Computed values

1. ScNb3N4 [Pm-3m]: r²SCAN net magnetic moment 0.00 μB per formula unit
2. Nb2Fe3Cu intermetallic [P6_3/mmc]: r²SCAN net magnetic moment 0.00 μB per formula unit
3. CrZn8 intermetallic [I4/mmm]: r²SCAN net magnetic moment 3.53 μB per formula unit
4. silver scandium selenide (AgScSe2) [R3m]: r²SCAN+D4 net magnetic moment 0.00 μB per formula unit
5. In3Sn10Bi3 intermetallic [P-62m]: r²SCAN+rVV10 net magnetic moment 0.00 μB per formula unit
6. Be2SiS4 [I-4]: r²SCAN+rVV10 net magnetic moment 0.00 μB per formula unit
7. CsPb4LaF12 [Cmmm]: r²SCAN net magnetic moment 0.00 μB per formula unit
8. potassium mercury chloride (K2HgCl6) [Fm-3m]: PBE net magnetic moment 0.49 μB per formula unit
9. PbSmO(BO3) [Amm2]: PBEsol (remark: 4f moments left out) net magnetic moment 0.00 μB per formula unit
10. K2GeTe3 [P-1]: r²SCAN+rVV10 net magnetic moment 0.00 μB per formula unit
11. rubidium iridium phosphide (RbIrP) [P4/nmm]: vdW-DF3-opt2 net magnetic moment 0.00 μB per formula unit
12. half-Heusler TiPtGe: r²SCAN+rVV10 net magnetic moment 0.00 μB per formula unit